Crystal; Theory; n (PBEsol); PBEsol birefringence
cubic HgF2; PBEsol, on the structure from r2SCAN+D4, of the electrons alone; 1.987; 0.000